Simulation summary

V4SnC2Se (P-6m2)
functional: r²SCAN
V–C nearest-neighbor distance: 2.05 angstrom
V–Se nearest-neighbor distance: 2.56 angstrom
V–Sn nearest-neighbor distance: 2.90 angstrom

Ba2Sr2P2O (I4/mmm), hole-type charge carriers
functional: HSE06+SOC
(S²σ/τ)_max at T = 300 K subject to abs(S) ≥ 100 μV/K: 5.9 ×10¹⁰ W/(m K² s)
(S²σ/τ)_max at T = 600 K subject to abs(S) ≥ 100 μV/K: 19 ×10¹⁰ W/(m K² s)

Ag2SO4 (I-42m)
functional: r²SCAN
one-dimensional r.m.s. amplitude of vibration of silver atoms at 298 K: 0.164 angstrom
one-dimensional r.m.s. amplitude of vibration of sulfur atoms at 298 K: 0.138 angstrom
one-dimensional r.m.s. amplitude of vibration of oxygen atoms at 298 K: 0.188 angstrom

K3(CO3)F (R-3c), Sr_K defect
functional: r2SCAN with HSE06 band edges
remark: further charges may be stable
number of unpaired electrons in the +1 charge state: 0.00
number of unpaired electrons in the 0 charge state: 1

Sc4Ni2Ga5 (P2/m)
functional: r²SCAN
maximum ρλ over the transport axes: 27.1 ×10⁻¹⁶ Ω m²

ZnAlMoO4 (Cmcm)
functional: r2SCAN+U
C44: 62.2 GPa
C55: 39.5 GPa
C66: 49.7 GPa

MgTi2Ni3 (P4/mmm)
functional: r²SCAN
interband contribution to ε_2 at 0.5 eV: 73
interband contribution to ε_2 at 0.75 eV: 45
interband contribution to ε_2 at 1 eV: 24
interband contribution to ε_2 at 1.25 eV: 16
interband contribution to ε_2 at 1.5 eV: 14
interband contribution to ε_2 at 2 eV: 12

AgHgPS4 (Pc), n-type carriers
functional: r2SCAN+SOC
(S²σ/τ)_max at T = 300 K subject to abs(S) ≥ 100 μV/K: 2.2 ×10¹⁰ W/(m K² s)
(S²σ/τ)_max at T = 600 K subject to abs(S) ≥ 100 μV/K: 6.0 ×10¹⁰ W/(m K² s)
(S²σ/τ)_max at T = 900 K subject to abs(S) ≥ 100 μV/K: 13 ×10¹⁰ W/(m K² s)

CdGa4As4Se (R3m), F on Se's site, in the growth that favours it most
functional: r2SCAN with HSE06 band edges
remark: further charges may be stable
ΔE_f(q = +1) with the Fermi energy at the VBM: -0.04 eV
ΔE_f(q = 0) with the Fermi energy at the VBM: 0.73 eV
ΔE_f(q = -1) with the Fermi energy at the VBM: 1.34 eV

Ta6VRu5 (Cmmm)
functional: r²SCAN
n(Ta 5d) per atom summed over filled states: 3.8
DOS-weighted average of E − E_F over occupied Ta 5d states: -3.49 eV
n(V 3d) per atom summed over filled states: 4.1
DOS-weighted average of E − E_F over occupied V 3d states: -1.77 eV
n(Ru 4d) per atom summed over filled states: 7.3
DOS-weighted average of E − E_F over occupied Ru 4d states: -3.78 eV

Hf3Pt4Bi4 (I-42m)
functional: r²SCAN
energy above the ground-state hull: 57 meV per atom
cohesive energy: 5.34 eV/atom
D_calc: 13.31 g/cm³
formation energy per atom including spin-orbit coupling: -0.645 eV/atom

Sc2HfN3 (P-3m1)
functional: r²SCAN
calculated band-gap energy: 0.00 eV

AuCuSnBi (P3m1), (11-20) surface, 4.4 Å film
functional: r²SCAN
work function: 4.40 eV

BiMg2VO6 (Cmcm), Va_O⁰ defect, site 8e at 0.17 0 0, O-rich
functional: r²SCAN
ΔE_f: 4.58 eV

BaZrSe3 (C2221)
functional: r2SCAN+rVV10
N(E_F): 0.023 per eV per atom

Rb3Tl3CoBr8 (R-3m)
functional: r2SCAN+U+rVV10
electron effective mass m*: 31.00 m0

SrHf(AsO4)2 (C2/m)
functional: r²SCAN
C11: 74.0 GPa
C12: 43.4 GPa
C13: 24.9 GPa
C22: 188 GPa
C23: 52.7 GPa
C33: 104 GPa

K3EuP2S8 (P21)
functional: r2SCAN+rVV10
magnetic moment at the Eu site: 6.43 μB

BaZrN2 (P4/nmm)
functional: r²SCAN
κ_lat along the a axis at 300 K from the phonon Boltzmann equation in r2SCAN: 5.69 W/(m K)
κ_ph(300 K) parallel to b from the Peierls–Boltzmann equation at the r²SCAN level: 5.69 W/(m K)
r2SCAN BTE lattice thermal conductivity along c at 300 K: 3.20 W/(m K)
phonon MFP at 50% of cumulative κ_L at 300 K from the Boltzmann transport equation with r2SCAN: 7.6 nm
mean κ_lat at 300 K with no phonon–isotope scattering (r2SCAN phonon BTE): 4.89 W/(m K)
four-phonon scattering fraction for heat-carrying modes at 300 K from the Boltzmann transport equation with r2SCAN: 11.7 %

ZnPdF6 (R-3), O on F's site, in the growth that favours it most
functional: r2SCAN with HSE06 band edges
remark: further charges may be stable
ΔE_f(q = +1) with the Fermi energy at the VBM: 1.04 eV
ΔE_f(q = 0) with the Fermi energy at the VBM: 2.27 eV

3R-MoTe2 (R3m), at 300 K
functional: r2SCAN+rVV10
phonon frequency below which 50% of the heat is carried: 52 cm^-1
phonon frequency below which 90% of the heat is carried: 92 cm^-1

Ti2PtAl3 (P6_3/mmc), +2% biaxial strain in the (0001) plane
functional: GGA-PBEsol
electronic DOS in a window of about ±0.4 eV centered on the Fermi energy: 0.946 states/eV per atom
electron spin polarization in an energy window around E_F: -5.78 %
largest on-site spin moment: 0.294 μB
strain energy per atom: 9.628 meV per atom
avg. in-plane stress (+ = tension): 4.719 GPa

AlRu2O6 (P321)
functional: r²SCAN
formation energy: -1.70 eV/atom

(N2H5)(BF4) (C2/c)
functional: r2SCAN+rVV10
energy offset between the first and second valence bands: 0.00 eV